When orthorhombic CrBAsO (space group Pmc2_1) is calculated with DFT (r2SCAN), the energy above hull is 591 meV/atom, the cohesive energy is 4.54 eV/atom, the states at Fermi level is 0.13 per eV per atom, the unenhanced Sommerfeld coefficient is 1.24 mJ/(mol K²) and the density is 5.29 g/cm³.

When orthorhombic intermetallic MoCrIr2 (space group Pmm2) is calculated with DFT (r2SCAN), the energy above hull is 5 meV/atom, the cohesive energy is 6.13 eV/atom, the states at Fermi level is 0.57 per eV per atom, the unenhanced Sommerfeld coefficient is 5.40 mJ/(mol K²), the density is 15.56 g/cm³ and the formation energy with spin-orbit coupling is -0.291 eV/atom.

We ran DFT (r2SCAN) on trigonal intermetallic HfZr3Al8 (space group P3m1) and found that its energy above hull is 1 meV/atom, its cohesive energy is 4.93 eV/atom, its states at Fermi level is 0.29 per eV per atom, its unenhanced Sommerfeld coefficient is 8.3 mJ/(mol K²), its density is 5.30 g/cm³ and its formation energy with spin-orbit coupling is -0.583 eV/atom.

We ran r2SCAN+rVV10 on triclinic AgOsOCl4 (space group P-1) and found that its energy above hull is 0.0 meV/atom, its cohesive energy is 3.64 eV/atom, its states at Fermi level is 0.50 per eV per atom, its unenhanced Sommerfeld coefficient is 8.19 mJ/(mol K²), its density is 4.95 g/cm³ and its formation energy with spin-orbit coupling is -0.805 eV/atom.

When hexagonal intermetallic Zr3Ir2AuZn3 (space group P-62m) is calculated with DFT (r2SCAN), the energy above hull is 12 meV/atom, the cohesive energy is 5.06 eV/atom, the states at Fermi level is 0.51 per eV per atom, the unenhanced Sommerfeld coefficient is 10.89 mJ/(mol K²), the density is 11.22 g/cm³ and the formation energy with spin-orbit coupling is -0.715 eV/atom.

We ran DFT (r2SCAN) on InTi3N2 (space group P63/mmc) and found that its energy above hull is 19 meV/atom, its cohesive energy is 5.78 eV/atom, its states at Fermi level is 0.54 per eV per atom, its unenhanced Sommerfeld coefficient is 7.68 mJ/(mol K²) and its density is 6.25 g/cm³.

When monoclinic Ba4GaI2Br (space group P2/m) is calculated with r2SCAN+rVV10, the energy above hull is 17 meV/atom, the cohesive energy is 3.46 eV/atom, the states at Fermi level is 0.37 per eV per atom, the unenhanced Sommerfeld coefficient is 7.04 mJ/(mol K²), the density is 4.80 g/cm³ and the formation energy with spin-orbit coupling is -1.409 eV/atom.

We ran DFT (r2SCAN) on tetragonal SrPd2SiAs (space group I4mm) and found that its energy above hull is 87 meV/atom, its cohesive energy is 4.35 eV/atom, its states at Fermi level is 0.42 per eV per atom, its unenhanced Sommerfeld coefficient is 4.90 mJ/(mol K²) and its density is 7.05 g/cm³.

We ran DFT (r2SCAN) on Sr4PdGa3 (space group Pmm2) and found that its energy above hull is 21 meV/atom, its cohesive energy is 3.00 eV/atom, its states at Fermi level is 0.61 per eV per atom, its unenhanced Sommerfeld coefficient is 11.44 mJ/(mol K²) and its density is 4.56 g/cm³.

We ran DFT (r2SCAN) on tetragonal PdPt5As (palladium platinum arsenide) (space group P4/mmm) and found that its energy above hull is 53 meV/atom, its cohesive energy is 5.16 eV/atom, its states at Fermi level is 0.76 per eV per atom, its unenhanced Sommerfeld coefficient is 12.53 mJ/(mol K²), its density is 17.24 g/cm³ and its formation energy with spin-orbit coupling is -0.089 eV/atom.

When monoclinic Sc5SiO5 (space group C2/m) is calculated with DFT (r2SCAN), the energy above hull is 429 meV/atom, the cohesive energy is 6.24 eV/atom, the states at Fermi level is 0.18 per eV per atom, the unenhanced Sommerfeld coefficient is 4.6 mJ/(mol K²) and the density is 3.50 g/cm³.

We ran DFT (r2SCAN) on orthorhombic Sr2InN2 (strontium indium nitride) (space group Cmce) and found that its energy above hull is 88 meV/atom, its cohesive energy is 3.69 eV/atom, its states at Fermi level is 0.38 per eV per atom, its unenhanced Sommerfeld coefficient is 4.50 mJ/(mol K²) and its density is 5.18 g/cm³.

When tetragonal intermetallic ScCu4ZnAl2 (space group P4/mmm) is calculated with DFT (r2SCAN), the energy above hull is 88 meV/atom, the cohesive energy is 3.78 eV/atom, the states at Fermi level is 0.36 per eV per atom, the unenhanced Sommerfeld coefficient is 6.72 mJ/(mol K²) and the density is 6.28 g/cm³.

We ran DFT (r2SCAN) on tetragonal intermetallic Ca2ZnAl7 (space group P4mm) and found that its energy above hull is 0.0 meV/atom, its cohesive energy is 3.35 eV/atom, its states at Fermi level is 0.23 per eV per atom, its unenhanced Sommerfeld coefficient is 5.4 mJ/(mol K²) and its density is 2.74 g/cm³.

When tetragonal Ca3LaSe4 (calcium lanthanum selenide) (space group I4/mmm) is calculated with r2SCAN+rVV10, the energy above hull is 46 meV/atom, the cohesive energy is 4.98 eV/atom, the states at Fermi level is 0.25 per eV per atom, the unenhanced Sommerfeld coefficient is 4.72 mJ/(mol K²) and the density is 4.52 g/cm³.

When orthorhombic YCo5P3 (yttrium cobalt phosphide) (space group Pnma) is calculated with DFT (r2SCAN), the energy above hull is 0.0 meV/atom, the cohesive energy is 4.98 eV/atom, the states at Fermi level is 0.38 per eV per atom, the unenhanced Sommerfeld coefficient is 8.01 mJ/(mol K²) and the density is 7.29 g/cm³.

When orthorhombic intermetallic Mo5Al22 (space group Fdd2) is calculated with DFT (r2SCAN), the energy above hull is 7 meV/atom, the cohesive energy is 4.25 eV/atom, the states at Fermi level is 0.14 per eV per atom, the unenhanced Sommerfeld coefficient is 8.9 mJ/(mol K²) and the density is 4.35 g/cm³.

We ran DFT (r2SCAN) on monoclinic intermetallic TaNb2W8 (space group C2/m) and found that its energy above hull is 13 meV/atom, its cohesive energy is 7.75 eV/atom, its states at Fermi level is 0.37 per eV per atom, its unenhanced Sommerfeld coefficient is 9.6 mJ/(mol K²), its density is 16.95 g/cm³ and its formation energy with spin-orbit coupling is -0.057 eV/atom.

We ran DFT (r2SCAN) on cubic intermetallic Y4NiZn (space group F-43m) and found that its energy above hull is 18 meV/atom, its cohesive energy is 4.02 eV/atom, its states at Fermi level is 0.84 per eV per atom, its unenhanced Sommerfeld coefficient is 11.94 mJ/(mol K²) and its density is 5.38 g/cm³.

When rhombohedral Ca3Y3MgS8 (calcium yttrium magnesium sulfide) (space group R-3m) is calculated with DFT (r2SCAN), the energy above hull is 29 meV/atom, the cohesive energy is 5.22 eV/atom, the states at Fermi level is 0.20 per eV per atom, the unenhanced Sommerfeld coefficient is 6.9 mJ/(mol K²) and the density is 3.21 g/cm³.

We ran r2SCAN+U on monoclinic Ag3CuPd3O8 (silver copper palladium oxide) (space group C2/m) and found that its energy above hull is 45 meV/atom, its states at Fermi level is 0.21 per eV per atom, its unenhanced Sommerfeld coefficient is 7.3 mJ/(mol K²) and its density is 6.74 g/cm³.

We ran DFT (r2SCAN) on orthorhombic intermetallic NiIr2 (space group Pnma) and found that its energy above hull is 71 meV/atom, its cohesive energy is 6.24 eV/atom, its states at Fermi level is 1.13 per eV per atom, its unenhanced Sommerfeld coefficient is 8.01 mJ/(mol K²), its density is 18.63 g/cm³ and its formation energy with spin-orbit coupling is 0.040 eV/atom.

When rhombohedral LiPb2IrO6 (lithium lead iridium oxide) (space group R3) is calculated with DFT (r2SCAN), the energy above hull is 37 meV/atom, the cohesive energy is 4.33 eV/atom, the states at Fermi level is 0.32 per eV per atom, the unenhanced Sommerfeld coefficient is 7.6 mJ/(mol K²), the density is 9.37 g/cm³ and the formation energy with spin-orbit coupling is -1.145 eV/atom.

We ran DFT (r2SCAN) on hexagonal Pt2AsTe (space group P-6m2) and found that its energy above hull is 232 meV/atom, its cohesive energy is 4.31 eV/atom, its states at Fermi level is 0.61 per eV per atom, its unenhanced Sommerfeld coefficient is 5.72 mJ/(mol K²), its density is 12.35 g/cm³ and its formation energy with spin-orbit coupling is -0.147 eV/atom.